{"compound": "phi-In₂Ag", "method": "r²SCAN+rVV10", "total magnetic moment [μB per formula unit]": 0.00}
{"compound": "Be₇Cd₂₄MgSe₃₂", "space_group": "P4̄3m, cubic", "method": "r²SCAN+rVV10", "magnetic moment per formula unit [μB]": 0.00}
{"compound": "ThSiSeS₃", "space_group": "C2, monoclinic", "method": "r²SCAN", "magnetic moment [μB per formula unit]": 0.00}
{"compound": "CaIrSi", "space_group": "P4/nmm", "method": "PBEsol", "net magnetic moment [μB per formula unit]": 0.00}
{"compound": "LuAcCl6", "space_group": "P-6", "method": "r²SCAN+rVV10", "magnetic moment [μB/formula unit]": 0.00}
{"compound": "SbVS₄", "space_group": "P6̄m2, hexagonal", "method": "HSE06", "remark": "another spin order may be lower", "total magnetic moment [μB/formula unit]": 1.39}
{"compound": "AuZn₂SbO₆", "space_group": "Pmna, orthorhombic", "method": "r²SCAN+rVV10", "total spin moment [μB per formula unit]": 0.00}
{"compound": "PON", "space_group": "Cc, monoclinic", "method": "r²SCAN", "net moment per formula unit [μB]": 0.00}
{"compound": "MoVF₅", "space_group": "C2/c, monoclinic", "method": "r²SCAN+U", "magnetic moment [μB per formula unit]": 0.00}
{"compound": "Zn₂Lu₂O₅", "space_group": "I4̄2d, tetragonal", "method": "r²SCAN", "magnetic moment per formula unit [μB]": 0.00}
{"compound": "Sn₃PdSr", "space_group": "I4mm, tetragonal", "method": "r²SCAN", "magnetic moment [μB per formula unit]": 0.00}
{"compound": "PtK₂Br₄", "space_group": "P4/mmm, tetragonal", "method": "rev-vdW-DF2", "magnetic moment [μB/formula unit]": 0.00}
{"compound": "Li7Nb7WO24", "space_group": "R3", "method": "r²SCANh", "total magnetic moment [μB/formula unit]": 0.00}
{"compound": "orthorhombic polyethylene (CH₂)", "method": "HSE06+D3", "net magnetic moment [μB/formula unit]": 0.00}
{"compound": "NbRuP", "space_group": "F-43m", "method": "HSE06", "net magnetic moment [μB/formula unit]": 0.00}
{"compound": "Al₄CoPr", "space_group": "Pmma, orthorhombic", "method": "r²SCAN", "remark": "4f moments left out", "total spin moment [μB per formula unit]": 0.00}
{"compound": "Ti₅Li₇O₁₂", "space_group": "C2/m, monoclinic", "method": "r²SCAN", "total magnetic moment per formula unit [μB]": 0.00}
{"compound": "NaRhH3", "space_group": "Pm-3m", "method": "r²SCAN", "magnetic moment per formula unit [μB]": 0.00}
{"compound": "ilmenite-type MgSiO₃", "method": "HSE06", "total spin moment per formula unit [μB]": 0.00}
{"compound": "SnMn₂F₆", "space_group": "P3̄1m, trigonal", "method": "LDA", "remark": "other calculations of this phase find no net moment", "net magnetic moment [μB/formula unit]": 10.00}
{"compound": "Be₄TeO₇", "space_group": "F4̄3m, cubic", "method": "r²SCAN", "total spin moment [μB/formula unit]": 0.00}
{"compound": "CoAl", "space_group": "P213", "method": "PBE", "net moment per formula unit [μB]": 0.00}
{"compound": "NbYBa₂O₆", "space_group": "Fm3̄m, cubic", "method": "r²SCAN", "net magnetic moment [μB/formula unit]": 0.00}
{"compound": "Mo₂ZrC₂", "space_group": "R3̄m, rhombohedral", "method": "r²SCAN", "magnetic moment per formula unit [μB]": 0.00}